Computed values

r2SCAN+rVV10 with HSE06 band edges gives WSe$_{2}$(0001) deposited on Sm$_{2}$O$_{2}$Te(101) (remark: 4f levels left out) a valence offset (film less substrate) of -0.95 eV and a conduction offset (film less substrate) of -1.56 eV. r2SCAN+rVV10 gives a (0001)-oriented Sr$_{2}$BeAl surface in R3m a surface energy of 0.34 J/m². PET-MAD-S 1.6 (machine-learned potential) gives SrRh$_{2}$SiGe in I4mm a shear modulus (Hill average) of 62.96 GPa, a Young's modulus (Hill average) of 150.4 GPa, an energy relative to the Cm structure of -2.47 meV/atom, a Poisson's ratio (Hill average) of 0.194, a longitudinal speed of sound in a polycrystal of 4.864 km/s and a transverse speed of sound in a polycrystal of 2.996 km/s. r2SCAN predicts that K$_{3}$Mg$_{2}$H$_{7}$ in I4/mmm has a hole mass (in the ab plane) of 0.81 m_e and a hole mass (along c) of 18 m_e.